Formula  Symmetry  Case  Theory  Result  measured
LaAgGa2  Cmcm  -  DFT (r2SCAN)  ħω_p 3.26 eV; root-mean-square Fermi velocity 4.20 ×10⁵ m/s; bulk resistivity × electron mean free path 23.3 ×10⁻¹⁶ Ω m²; smallest intraband plasma frequency 2.64 eV; max. plasma freq. 3.89 eV; resistivity × MFP along the best axis 19.5 ×10⁻¹⁶ Ω m²  -
Fd-3m Ge(100) on Cmc21 SrBi2Ta2O9(100)  -  -  r²SCAN+rVV10 with HSE06 band edges  VBO (film relative to the substrate) 3.44 eV; CBO (film relative to the substrate) 0.38 eV  -
MgBeSi₂P₄  #82  (1 1 0) surface plane, terminated by P over BeSi, from the bulk band edges  hybrid DFT (HSE06)  surface EA 4.35 eV  -
Mn₂OF₃  #74  -  r²SCAN+U  electron mass parallel to the a-axis 0.51 m_0; effective electron mass in the b direction 0.86 m_0; electron effective mass me* along the c direction 1.5 m_0  -
SrAlIO6  P-31c  at 300 K  DFT (r2SCAN)  lattice thermal conductivity along the a axis within a single 100 nm grain 7.2 W m⁻¹ K⁻¹; b-axis κph within one 100 nm crystallite 7.2 W m⁻¹ K⁻¹; lattice thermal conductivity κL of an individual 100 nm crystallite along the c axis 3.4 W m⁻¹ K⁻¹  -
La6PTe5  C2/m  -  r²SCAN+rVV10  DOS(EF) 0.54 per eV per atom  -
Mg5AlSn4  P4/mmm  -  DFT (r2SCAN)  interband contribution to ε2 at 0.5 eV 69; interband contribution to ε2 at 0.75 eV 44; interband contribution to ε2 at 1 eV 21; interband contribution to ε2 at 1.25 eV 11; interband contribution to ε2 at 1.5 eV 8.0; interband contribution to ε2 at 2 eV 32  -
Rb₂Li₂ThS₄  #12  -  r²SCAN+rVV10  hole effective mass along the a axis 1.3 m_0; mh* along b 3.3 m_0; out-of-plane hole effective mass (⊥ ab) 34 m_0  -
V₃GeC₂  #194  -  DFT (r2SCAN)  G-modulus 121 GPa; Young's modulus 303 GPa  -
Zr2InN  R-3m  (11-20) surface, 9.8 Å film  r²SCAN+SOC  electron work function 3.33 eV  -
Rb₂In₂B₂P₄O₁₆(OH)₂  #2  -  DFT (r2SCAN)  calculated VBM–CBM gap 5.07 eV  -
CaZnSiO₄·H₂O  #9  -  hybrid DFT (HSE06)  high-frequency dielectric constant ε∞ 2.75; refractive index 1.66; optical anisotropy Δn 0.004; below-gap reflectance 0.061; electronic polarisability 9.38 Å³ per formula unit  refractive index 1.667 (clinohedrite, at 589 nm, single value for biaxial crystal), size of the birefringence 0.007 (clinohedrite, single crystal, at 589 nm)